Simulation summary

formula; space group; case; theory; density of electronic states g(E) within roughly 0.2 eV on either side of the Fermi level [states/eV per atom]; mean in-plane stress (negative in compression) [GPa]
Si4C3Ge; Pmm2; -1% biaxial strain in the (001) plane; r2SCAN; 0.099; -3.268